## BaNiAuP [P4/nmm, #129]
r²SCAN results
E_hull: 84 meV/atom
cohesive energy (E_coh): 4.17 eV/atom
electronic DOS g(EF): 0.60 per eV per atom
band value of the electronic specific heat coefficient: 5.68 mJ/(mol K²)
theoretical density: 8.11 g/cm³
formation energy per atom including spin-orbit coupling: -0.794 eV/atom

## Y2ScRu [Pnma, #62]
r²SCAN results
E_hull: 21 meV/atom
cohesive energy (E_coh): 4.96 eV/atom
electronic DOS g(EF): 0.55 per eV per atom
band value of the electronic specific heat coefficient: 5.20 mJ/(mol K²)
theoretical density: 5.36 g/cm³

## La2MgBi5 [Cmmm, #65]
r²SCAN+rVV10 results
E_hull: 74 meV/atom
cohesive energy (E_coh): 3.54 eV/atom
electronic DOS g(EF): 0.49 per eV per atom
band value of the electronic specific heat coefficient: 9.20 mJ/(mol K²)
theoretical density: 9.30 g/cm³
formation energy per atom including spin-orbit coupling: -0.664 eV/atom

## NiBiAs [Pmn2_1, #31]
r²SCAN results
E_hull: 93 meV/atom
cohesive energy (E_coh): 3.38 eV/atom
electronic DOS g(EF): 0.47 per eV per atom
band value of the electronic specific heat coefficient: 3.33 mJ/(mol K²)
theoretical density: 9.54 g/cm³
formation energy per atom including spin-orbit coupling: -0.079 eV/atom

## LaY2SnN [P4/mmm]
r²SCAN results
E_hull: 107 meV/atom
cohesive energy (E_coh): 5.18 eV/atom
electronic DOS g(EF): 0.65 per eV per atom
band value of the electronic specific heat coefficient: 7.65 mJ/(mol K²)
theoretical density: 6.29 g/cm³
formation energy per atom including spin-orbit coupling: -1.140 eV/atom

## Ba7Au4P [Cm, #8]
r²SCAN results
E_hull: 44 meV/atom
cohesive energy (E_coh): 3.37 eV/atom
electronic DOS g(EF): 0.74 per eV per atom
band value of the electronic specific heat coefficient: 20.9 mJ/(mol K²)
theoretical density: 6.12 g/cm³
formation energy per atom including spin-orbit coupling: -0.753 eV/atom

## Hf4CuGaC2 [P-6m2]
r²SCAN results
E_hull: 114 meV/atom
cohesive energy (E_coh): 6.59 eV/atom
electronic DOS g(EF): 0.50 per eV per atom
band value of the electronic specific heat coefficient: 9.44 mJ/(mol K²)
theoretical density: 11.47 g/cm³
formation energy per atom including spin-orbit coupling: -0.663 eV/atom

## TlSrFe2Cl8 [C2/m, #12]
r²SCAN+U+rVV10 results
E_hull: 108 meV/atom
electronic DOS g(EF): 0.70 per eV per atom
band value of the electronic specific heat coefficient: 19.9 mJ/(mol K²)
theoretical density: 3.24 g/cm³
formation energy per atom including spin-orbit coupling: -1.454 eV/atom